Au₆CaPd (I4/mmm, #139) by HSEsol => volume of the conventional unit cell 278.9 Å³, number of atoms in the cell 16
As₂Ge₃Te₆ (R3̄m, #166) by HSE06+D3 => cell volume (hexagonal axes, Z = 3) 837.9 Å³
C₁₈H₄F₄N₄S₄ (P1̄, #2) by r²SCAN+rVV10 => volume of the unit cell (34 atoms) 400.2 Å³
In₄NiSr (Cmcm, #63) by DFT (r2SCAN) => unit cell volume (Z = 4) 563.8 Å³, volume per atom 23.49 Å³
Br₂ClHNa₄ (P2/m, #10) by r²SCAN+D4 => cell volume (8 atoms) 180.0 Å³
antifluorite PRh₂ by DFT (r2SCAN) => cell volume V 167.6 Å³, number of atoms in the cell 12
TaNbC2 (Fd-3m) by DFT (PBEsol) => cell volume 702.1 Å³, number of formula units Z 16, volume per atom 10.97 Å³
LaN₅Th₄ (I4/m, #87) by DFT (r2SCAN) => unit cell volume 349.6 Å³, number of atoms in the cell 20
CrF₆LiV (P312, #149) by PBE+U => unit cell volume (Z = 1) 100.6 Å³, volume per atom 11.18 Å³
Co₂O₃ (Ia3̄, #206) by DFT (r2SCAN) => unit cell volume (Z = 16) 695.3 Å³
TiZn3 (P63/mmc) by DFT (r2SCAN) => unit cell volume (8 atoms) 115.3 Å³
Ag₃F₆Ni (Fm3̄m, #225) by PBE+U => unit cell volume 580.0 Å³, number of atoms in the cell 40
Si2GeSn (R3m) by GFN1-xTB (tight binding) => volume of the conventional unit cell (hexagonal axes) 294.9 Å³, number of atoms in the cell 12
Mo2VSe6 (C2/m) by r²SCAN+rVV10 => conventional cell volume (Z = 2) 382.2 Å³, volume per atom 21.23 Å³
Al₃As₃GaSb (Pm, #6) by PET-MAD-S 1.6 (machine-learned potential) => unit cell volume (8 atoms) 195.3 Å³, volume per atom 24.41 Å³
TiTaAl6 (Cmmm) by DFT (PBE) => unit cell volume 255.6 Å³, number of formula units Z 2, volume per atom 15.97 Å³
EuO₆PbTi₂ (I4̄2m, #121) by DFT (LDA) => volume of the conventional unit cell 229.3 Å³, number of formula units Z 2
B₂Fe₅Hf₂Si (P4/mbm, #127) by DFT (r2SCAN) => cell volume V (Z = 2) 225.2 Å³, volume per atom 11.26 Å³
Ca₇In₂N₂Tl (Cmmm, #65) by r²SCAN+rVV10 => conventional cell volume 581.3 Å³, number of atoms in the cell 24, volume per atom 24.22 Å³
Cd5S4Te (I-4) by hybrid DFT (HSE06) => cell volume (20 atoms) 545.1 Å³, volume per atom 27.25 Å³
AcBa₂N₂ (P3̄m1, #164) by r²SCAN+rVV10 => conventional cell volume (Z = 1) 143.9 Å³
BiCuSr (P6̄m2, #187) by PET-OMAD-S (machine-learned potential) => unit cell volume 81.93 Å³, number of atoms in the cell 3
K₂Se₃Te (P3̄, #147) by r²SCAN+rVV10 => unit cell volume 402.7 Å³, number of formula units Z 2, volume per atom 33.56 Å³
AuBrCl (P21/m) by vdW-DF-cx => cell volume 159.0 Å³, number of atoms in the cell 6, volume per atom 26.51 Å³
CoRu₈ (I4/mmm, #139) by DFT (PBEsol) => volume of the unit cell 241.7 Å³, number of formula units Z 2
HgO (P3221) by r²SCAN+rVV10 => unit cell volume (6 atoms) 96.24 Å³, volume per atom 16.04 Å³
S₄Te₂Ti₃ (P3m1, #156) by rev-vdW-DF2 => volume of the unit cell (9 atoms) 192.8 Å³
Ge₃Ti₂Zn (Amm2, #38) by DFT (PBEsol) => volume of the unit cell (12 atoms) 184.1 Å³
PtSTe₃V (P3m1, #156) by HSE06+D3(BJ) => cell volume 133.3 Å³, number of atoms in the cell 6, volume per atom 22.22 Å³
CoCu₂Pt₆W₃ (Cmmm, #65) by DFT (r2SCAN) => unit-cell volume (24 atoms) 345.9 Å³
GeNi3Si2 (P4mm) by DFT (PBEsol) => unit cell volume 74.95 Å³, number of formula units Z 1
CrCuO₄ (Cmcm, #63) by DFT (r2SCAN) => volume of the conventional unit cell (24 atoms) 278.9 Å³, volume per atom 11.62 Å³